Computed values

Crystal	Symmetry	Functional	Magnitude of the Ga quadrupole coupling constant [MHz]	Highest Ga NQR frequency [MHz]
GaCaBa<sub>2</sub>Te<sub>5</sub>	Cmc2<sub>1</sub>	r²SCAN+rVV10	8.96	4.61